First-principles data

| crystal | space group | method | result |
|---|---|---|---|
| tetragonal Ti<sub>2</sub>Pd<sub>9</sub>Pt | P4/mmm | r²SCAN | Im ε<sub>inter</sub> at ħω = 3 eV 20; Im ε<sub>inter</sub> at ħω = 5 eV 5.6 |
| rhombohedral Rh<sub>4</sub>Zn<sub>3</sub>In | R-3m | r²SCAN | Im ε<sub>inter</sub> at ħω = 3 eV 10; Im ε<sub>inter</sub> at ħω = 5 eV 4.0 |
| tetragonal BaPdZn<sub>6</sub> | P4/mmm | r²SCAN | Im ε<sub>inter</sub> at ħω = 3 eV 6.8; Im ε<sub>inter</sub> at ħω = 5 eV 3.3 |
| orthorhombic Yb<sub>2</sub>PdGe<sub>6</sub> | Amm2 | r²SCAN | Im ε<sub>inter</sub> at ħω = 3 eV 13; Im ε<sub>inter</sub> at ħω = 5 eV 8.2 |
| tetragonal Ti<sub>3</sub>Ir<sub>2</sub>Zn | P4/mmm | r²SCAN | Im ε<sub>inter</sub> at ħω = 0.5 eV 57; Im ε<sub>inter</sub> at ħω = 0.75 eV 41; Im ε<sub>inter</sub> at ħω = 1 eV 37; Im ε<sub>inter</sub> at ħω = 1.25 eV 29; Im ε<sub>inter</sub> at ħω = 1.5 eV 23; Im ε<sub>inter</sub> at ħω = 2 eV 19 |
| orthorhombic Pd<sub>4</sub>Ge | Cmmm | r²SCAN | Im ε<sub>inter</sub> at ħω = 0.5 eV 53; Im ε<sub>inter</sub> at ħω = 0.75 eV 25; Im ε<sub>inter</sub> at ħω = 1 eV 23; Im ε<sub>inter</sub> at ħω = 1.25 eV 25; Im ε<sub>inter</sub> at ħω = 1.5 eV 22; Im ε<sub>inter</sub> at ħω = 2 eV 17 |
| cubic CaLaAgIn | F-43m | r²SCAN | Im ε<sub>inter</sub> at ħω = 0.5 eV 33; Im ε<sub>inter</sub> at ħω = 0.75 eV 28; Im ε<sub>inter</sub> at ħω = 1 eV 23; Im ε<sub>inter</sub> at ħω = 1.25 eV 17; Im ε<sub>inter</sub> at ħω = 1.5 eV 15; Im ε<sub>inter</sub> at ħω = 2 eV 20 |
| orthorhombic Pd<sub>5</sub>In<sub>2</sub>Ga | Pbam | r²SCAN | Im ε<sub>inter</sub> at ħω = 0.5 eV 79; Im ε<sub>inter</sub> at ħω = 0.75 eV 85; Im ε<sub>inter</sub> at ħω = 1 eV 49; Im ε<sub>inter</sub> at ħω = 1.25 eV 31; Im ε<sub>inter</sub> at ħω = 1.5 eV 22; Im ε<sub>inter</sub> at ħω = 2 eV 13 |
| cubic Pt<sub>2</sub>HfGa | Fm-3m | r²SCAN | Im ε<sub>inter</sub> at ħω = 0.5 eV 89; Im ε<sub>inter</sub> at ħω = 0.75 eV 62; Im ε<sub>inter</sub> at ħω = 1 eV 34; Im ε<sub>inter</sub> at ħω = 1.25 eV 19; Im ε<sub>inter</sub> at ħω = 1.5 eV 11; Im ε<sub>inter</sub> at ħω = 2 eV 7.1 |
| hexagonal LaMgAl | P6<sub>3</sub>/mmc | r²SCAN | Im ε<sub>inter</sub> at ħω = 3 eV 9.7; Im ε<sub>inter</sub> at ħω = 5 eV 8.2 |
| Ag8ZnGa6 | R-3 | r²SCAN | Im ε<sub>inter</sub> at ħω = 3 eV 10; Im ε<sub>inter</sub> at ħω = 5 eV 3.8 |
| tetragonal Sr<sub>2</sub>Pd<sub>3</sub>Ga<sub>4</sub>Al | P-4m2 | r²SCAN | Im ε<sub>inter</sub> at ħω = 0.5 eV 89; Im ε<sub>inter</sub> at ħω = 0.75 eV 43; Im ε<sub>inter</sub> at ħω = 1 eV 35; Im ε<sub>inter</sub> at ħω = 1.25 eV 23; Im ε<sub>inter</sub> at ħω = 1.5 eV 19; Im ε<sub>inter</sub> at ħω = 2 eV 9.2 |
| Ca2Au4Zn3 | Cmce | r²SCAN | Im ε<sub>inter</sub> at ħω = 3 eV 5.4; Im ε<sub>inter</sub> at ħω = 5 eV 4.7 |
| orthorhombic Ti<sub>2</sub>IrPt<sub>5</sub> | Pbam | r²SCAN | Im ε<sub>inter</sub> at ħω = 3 eV 34; Im ε<sub>inter</sub> at ħω = 5 eV 7.3 |
| monoclinic Ca<sub>2</sub>Pt<sub>2</sub>Ag | C2/c | r²SCAN | Im ε<sub>inter</sub> at ħω = 0.5 eV 49; Im ε<sub>inter</sub> at ħω = 0.75 eV 34; Im ε<sub>inter</sub> at ħω = 1 eV 25; Im ε<sub>inter</sub> at ħω = 1.25 eV 16; Im ε<sub>inter</sub> at ħω = 1.5 eV 15; Im ε<sub>inter</sub> at ħω = 2 eV 13 |
| monoclinic Y<sub>6</sub>SnP<sub>3</sub>S<sub>2</sub> | C2/m | r²SCAN | Im ε<sub>inter</sub> at ħω = 3 eV 8.7; Im ε<sub>inter</sub> at ħω = 5 eV 7.4 |
| hexagonal Fe<sub>3</sub>Al | P6<sub>3</sub>/mmc | r²SCAN | Im ε<sub>inter</sub> at ħω = 3 eV 14; Im ε<sub>inter</sub> at ħω = 5 eV 6.2 |
| tetragonal W<sub>2</sub>Rh<sub>9</sub>Zn | P4/mmm | r²SCAN | Im ε<sub>inter</sub> at ħω = 0.5 eV 54; Im ε<sub>inter</sub> at ħω = 0.75 eV 49; Im ε<sub>inter</sub> at ħω = 1 eV 62; Im ε<sub>inter</sub> at ħω = 1.25 eV 62; Im ε<sub>inter</sub> at ħω = 1.5 eV 53; Im ε<sub>inter</sub> at ħω = 2 eV 46 |
| tetragonal ScAgSb<sub>2</sub> | P4/nmm | r²SCAN | Im ε<sub>inter</sub> at ħω = 0.5 eV 30; Im ε<sub>inter</sub> at ħω = 0.75 eV 22; Im ε<sub>inter</sub> at ħω = 1 eV 23; Im ε<sub>inter</sub> at ħω = 1.25 eV 25; Im ε<sub>inter</sub> at ħω = 1.5 eV 25; Im ε<sub>inter</sub> at ħω = 2 eV 19 |
| tetragonal YbCu<sub>2</sub>Si<sub>2</sub> | I4/mmm | r²SCAN | Im ε<sub>inter</sub> at ħω = 0.5 eV 55; Im ε<sub>inter</sub> at ħω = 0.75 eV 69; Im ε<sub>inter</sub> at ħω = 1 eV 26; Im ε<sub>inter</sub> at ħω = 1.25 eV 16; Im ε<sub>inter</sub> at ħω = 1.5 eV 11; Im ε<sub>inter</sub> at ħω = 2 eV 11 |
| monoclinic Ca<sub>3</sub>MgAg | P2<sub>1</sub>/m | r²SCAN | Im ε<sub>inter</sub> at ħω = 0.5 eV 81; Im ε<sub>inter</sub> at ħω = 0.75 eV 51; Im ε<sub>inter</sub> at ħω = 1 eV 29; Im ε<sub>inter</sub> at ħω = 1.25 eV 16; Im ε<sub>inter</sub> at ħω = 1.5 eV 10; Im ε<sub>inter</sub> at ħω = 2 eV 5.1 |
| monoclinic PrP<sub>2</sub> | P2<sub>1</sub>/c | r²SCAN | Im ε<sub>inter</sub> at ħω = 0.5 eV 0.00; Im ε<sub>inter</sub> at ħω = 0.75 eV 0.02; Im ε<sub>inter</sub> at ħω = 1 eV 0.72; Im ε<sub>inter</sub> at ħω = 1.25 eV 4.7; Im ε<sub>inter</sub> at ħω = 1.5 eV 8.9; Im ε<sub>inter</sub> at ħω = 2 eV 12 |
| cubic Sr<sub>2</sub>Pt<sub>2</sub>O<sub>7</sub> | Fd-3m | r²SCAN | Im ε<sub>inter</sub> at ħω = 3 eV 8.0; Im ε<sub>inter</sub> at ħω = 5 eV 4.0 |
| tetragonal Y<sub>2</sub>NiGa<sub>7</sub> | P4mm | r²SCAN | Im ε<sub>inter</sub> at ħω = 3 eV 17; Im ε<sub>inter</sub> at ħω = 5 eV 8.7 |